Computed values

[r2SCAN+U] PuCe3O7 [Cmcm, No. 63]: Pu-site μ_spin magnitude (incl. SOC) = 3.39 μ_B, total spin magnetization with SOC = 5.81 μB per formula unit
[DFT (r2SCAN)] FeWNb14 [P4/mmm, No. 123]: Fe-site μ_spin magnitude (incl. SOC) = 2.38 μ_B, total spin magnetization with SOC = 1.04 μB per formula unit
[r2SCAN+rVV10] CrBiK2Se4 [P2/m, No. 10]: Cr-site μ_spin magnitude (incl. SOC) = 3.02 μ_B
[r2SCAN+U+rVV10] VTlI4 [P-1, No. 2]: V-site μ_spin magnitude (incl. SOC) = 2.15 μ_B, total spin magnetization with SOC = 2.03 μB per formula unit
[r2SCAN+rVV10] KOsOCl4 [C2/m]: Os-site μ_spin magnitude (incl. SOC) = 0.85 μ_B
[r2SCAN+rVV10] VFrP2S7 [C2, No. 5]: V-site μ_spin magnitude (incl. SOC) = 1.69 μ_B
[DFT (r2SCAN)] AuPd5Ti6 [Cmmm, No. 65]: Ti-site μ_spin magnitude (incl. SOC) = 0.68 μ_B
[DFT (r2SCAN)] KFrF4 [C2/c, No. 15]: F-site μ_spin magnitude (incl. SOC) = 0.47 μ_B
[DFT (r2SCAN)] PtCoP [F-43m, No. 216]: Co-site μ_spin magnitude (incl. SOC) = 1.07 μ_B
[DFT (r2SCAN)] OsTlKF6 [C2, No. 5]: Os-site μ_spin magnitude (incl. SOC) = 0.94 μ_B, total spin magnetization with SOC = 1.89 μB per formula unit
[DFT (r2SCAN)] NpCe3Ca2N6 [C2/m, No. 12]: Ce-site μ_spin magnitude (incl. SOC) = 0.53 μ_B, Np-site μ_spin magnitude (incl. SOC) = 2.46 μ_B, total spin magnetization with SOC = 4.73 μB per formula unit
[DFT (r2SCAN)] Cs2TlCuF6 [Fm-3m]: Cu-site μ_spin magnitude (incl. SOC) = 1.11 μ_B
[r2SCAN+rVV10] NpPdRbSe3 [P21/m, No. 11]: Np-site μ_spin magnitude (incl. SOC) = 2.95 μ_B
[DFT (r2SCAN)] OsCsF6 [R-3, No. 148]: Os-site μ_spin magnitude (incl. SOC) = 1.37 μ_B
[r2SCAN+U] FeZnTl2F6 [Immm, No. 71]: Fe-site μ_spin magnitude (incl. SOC) = 3.50 μ_B
[DFT (r2SCAN)] Ir3RuCr4 [I4/mmm, No. 139]: Cr-site μ_spin magnitude (incl. SOC) = 2.61 μ_B
[DFT (r2SCAN)] Pt9Fe2Nb [P4/mmm, No. 123]: Fe-site μ_spin magnitude (incl. SOC) = 3.60 μ_B
[DFT (r2SCAN)] AmPbF7 [P21, No. 4]: Am-site μ_spin magnitude (incl. SOC) = 5.11 μ_B
[DFT (r2SCAN)] Fe3CrHf2 [R-3m, No. 166]: Cr-site μ_spin magnitude (incl. SOC) = 1.72 μ_B, Fe-site μ_spin magnitude (incl. SOC) = 2.28 μ_B
[DFT (r2SCAN)] HgCr2Se3S [Imm2]: Cr-site μ_spin magnitude (incl. SOC) = 2.87 μ_B, total spin magnetization with SOC = 5.99 μB per formula unit
[r2SCAN+U+rVV10] NiN6H18I6 [C2/c, No. 15]: Ni-site μ_spin magnitude (incl. SOC) = 1.69 μ_B
[DFT (r2SCAN)] IrFe4Zr5 [P4/mmm, No. 123]: Ir-site μ_spin magnitude (incl. SOC) = 0.20 μ_B, total spin magnetization with SOC = 3.20 μB per formula unit
[r2SCAN+U] Hg2CuTlF8 [P-1, No. 2]: Cu-site μ_spin magnitude (incl. SOC) = 0.78 μ_B
[r2SCAN+U+rVV10] InMnPbBr5 [C2/c, No. 15]: Mn-site μ_spin magnitude (incl. SOC) = 4.43 μ_B
[DFT (r2SCAN)] Cu2HfMg [P4/mmm, No. 123]: Hf-site μ_spin magnitude (incl. SOC) = 0.15 μ_B, total spin magnetization with SOC = 0.33 μB per formula unit
[DFT (r2SCAN)] AlGa3U2 [P63/mmc, No. 194]: U-site μ_spin magnitude (incl. SOC) = 1.64 μ_B
[r2SCAN+U] FrCoS2O8 [P-1, No. 2]: Co-site μ_spin magnitude (incl. SOC) = 3.05 μ_B
[DFT (r2SCAN)] Sn3Fe2Mn [Cmmm, No. 65]: Mn-site μ_spin magnitude (incl. SOC) = 3.22 μ_B, Fe-site μ_spin magnitude (incl. SOC) = 2.50 μ_B, total spin magnetization with SOC = 7.43 μB per formula unit
[r2SCAN+U+rVV10] Fe2NaI2Br6 [P-1, No. 2]: Fe-site μ_spin magnitude (incl. SOC) = 3.84 μ_B, I-site μ_spin magnitude (incl. SOC) = 0.15 μ_B
[DFT (r2SCAN)] Al3IrFe2 [P4/mmm, No. 123]: Fe-site μ_spin magnitude (incl. SOC) = 2.25 μ_B
[r2SCAN+rVV10] W2NbTe2Se4 [P3m1, No. 156]: Nb-site μ_spin magnitude (incl. SOC) = 0.33 μ_B, total spin magnetization with SOC = 0.83 μB per formula unit
[DFT (r2SCAN)] Pt6Co2V [C2/m, No. 12]: V-site μ_spin magnitude (incl. SOC) = 1.32 μ_B, Co-site μ_spin magnitude (incl. SOC) = 2.10 μ_B, Pt-site μ_spin magnitude (incl. SOC) = 0.16 μ_B, total spin magnetization with SOC = 3.38 μB per formula unit